DFT results

Compound & Symmetry & Theory & Result \\
\hline
AlGaCa$_2$O$_5$ & No. 46 & r2SCAN meta-GGA & Fröhlich polaron constant α of conduction electrons 1.97; polaron binding energy E$_{pol}$ (electron) 149 meV; electron-polaron mass m$_{pol}$ 0.67 mₑ; average LO phonon energy 74 meV \\
Ca$_3$NF$_3$ & No. 221 & r2SCAN meta-GGA & Fröhlich polaron constant α of conduction electrons 2.34; polaron binding energy E$_{pol}$ (electron) 155 meV; electron-polaron mass m$_{pol}$ 0.80 mₑ; hole–LO-phonon Fröhlich coupling α$_h$ 2.99; binding energy of the hole polaron 199 meV; polaron-renormalized hole effective mass 1.6 mₑ \\